{"formula": "(010)-oriented CoV₂O₁₀P₂ surface", "sg": "P2₁/c, no. 14", "case": "terminated by a half layer of O over V", "xc": "r2SCAN+U", "atom-projected moment m of the V atoms closest to the surface [μ_B]": 0.73, "atom-projected moment m of the Co atoms closest to the surface [μ_B]": 2.52}